Simulation summary

Sr2Pd4AuSb3 (P-4m2) by r2SCAN meta-GGA -> theoretical band gap with spin-orbit coupling 0.00 eV
CsCl-type YbRh by r2SCAN meta-GGA -> theoretical band gap with spin-orbit coupling 0.00 eV
orthorhombic TlCe2Se6 (Immm) by r2SCAN+rVV10 -> theoretical band gap with spin-orbit coupling 0.00 eV
rhombohedral Li4UTi3S8 (R-3m) by r2SCAN meta-GGA -> theoretical band gap with spin-orbit coupling 0.09 eV
tetragonal FePt5Cu4 (P4/mmm) by r2SCAN meta-GGA -> theoretical band gap with spin-orbit coupling 0.00 eV
monoclinic Zr2W3Si4 (P21/c) by r2SCAN meta-GGA -> theoretical band gap with spin-orbit coupling 0.00 eV
orthorhombic Ti6MoIr5 (Cmmm) by r2SCAN meta-GGA -> theoretical band gap with spin-orbit coupling 0.00 eV
tetragonal TaGeAs (P4/nmm) by r2SCAN meta-GGA -> theoretical band gap with spin-orbit coupling 0.00 eV